With revTPSS, we obtain for diamond-cubic Ge in Fd-3m a cell volume V of 177.6 Å³ and a number of atoms in the cell of 8.
With rev-vdW-DF2, we obtain for ε-MoO3 a unit-cell volume of 102.0 Å³, a number of formula units Z of 2 and a volume per atom of 12.75 Å³.
Calculations on Fe3CoAs8 in P2/m, monoclinic with r2SCAN yield a unit cell volume of 183.0 Å³ and a number of formula units Z of 1.
With TM, we obtain for HfNb2VC4 in P4/mmm, tetragonal a unit-cell volume of 87.33 Å³ and a number of formula units Z of 1.
With PBE, we obtain for CrFe11Si4 in R-3m, rhombohedral a cell volume V (hexagonal axes, 48 atoms) of 523.7 Å³.
With PBE, we obtain for hexagonal MnNiGe a cell volume V of 75.82 Å³ and a number of formula units Z of 2.
With r2SCAN+rVV10, we obtain for CaP2O6N2H6 in P21/c, monoclinic a cell volume of 324.4 Å³, a number of atoms in the cell of 34 and a volume per atom of 9.540 Å³.
With r2SCAN, we obtain for HoPaO4 in P4/mmm a unit cell volume of 76.50 Å³ and a number of formula units Z of 1.
Calculations on Hf2InC MAX phase in P63/mmc, hexagonal with optB88-vdW yield a volume of the conventional unit cell of 141.5 Å³ and a number of atoms in the cell of 8.
Calculations on Ga5Te6 in C2/m, monoclinic with PBEsol yield a unit cell volume (Z = 2) of 558.4 Å³.
With r2SCAN, we obtain for ScNi4Ga8 in I4/mmm, tetragonal a cell volume of 359.1 Å³ and a number of formula units Z of 2.
With PBE, we obtain for In2GaAl4P7 in Imm2 a unit cell volume (28 atoms) of 624.2 Å³ and a volume per atom of 22.29 Å³.
Calculations on Pb4Sn2NbAsO13 in C2, monoclinic with r2SCANh yield a cell volume V (Z = 4) of 1142 Å³.
With GFN1-xTB (tight binding), we obtain for CSi3 in R-3m, rhombohedral a conventional cell volume (hexagonal axes) of 391.3 Å³ and a number of atoms in the cell of 24.
With r2SCAN, we obtain for Sb4Al4P3As5 in Cm a cell volume V of 852.7 Å³ and a number of atoms in the cell of 32.
With HSE06, we obtain for La2PdRh in Pm, monoclinic a unit cell volume of 98.32 Å³ and a number of formula units Z of 1.
With PBEsol, we obtain for LaOsGe3 in I4mm, tetragonal a unit cell volume (10 atoms) of 197.0 Å³.
With PBEsol, we obtain for NaAgB2S4 in I422 a volume of the unit cell (Z = 2) of 250.0 Å³.
Calculations on Ba2Ti5O9 in P4/mmm, tetragonal with r2SCAN yield a volume of the conventional unit cell (16 atoms) of 196.5 Å³.
Calculations on Mg3PtGa3Si2 in P-62m, hexagonal with r2SCAN yield a cell volume V of 153.8 Å³ and a number of atoms in the cell of 9.
Calculations on ordered Hf0.5Ti0.5O2 in P-4m2, tetragonal with BLYP yield a unit cell volume of 67.34 Å³ and a number of atoms in the cell of 6.
With EAM (force field), we obtain for Pt2AgCuAl4 in Pmm2, orthorhombic a cell volume of 121.3 Å³ and a number of formula units Z of 1.
With PET-OMAD-S (machine-learned potential), we obtain for La2PSe in R-3m, rhombohedral a cell volume V (hexagonal axes, Z = 3) of 327.0 Å³.
With optB86b-vdW, we obtain for ordered Hg4I0.5Br0.5 in R3m, rhombohedral a unit cell volume (hexagonal axes, 30 atoms) of 892.2 Å³.